Calculated properties

1. O62.5Al25Hf12.5 glass, interstitial C atom (C(i)), mean over sites: HSE06 (remark: this method failed its lab check; a learned potential made the glass) effective electron–electron correlation energy U (charge state +3) -1.61 eV, effective electron–electron correlation energy U (charge state +2) 2.07 eV, effective electron–electron correlation energy U (charge state +1) -0.18 eV, effective electron–electron correlation energy U (charge state 0) 0.13 eV, effective electron–electron correlation energy U (charge state -1) 0.03 eV, effective electron–electron correlation energy U (charge state -2) 0.95 eV
2. amorphous Al2SiO5, Ga on Al's site, mean over sites: HSE06 (remark: this method failed its lab check; a learned potential made the glass; HSE06 spreads holes too much in silica) effective electron–electron correlation energy U (charge state -1) -0.98 eV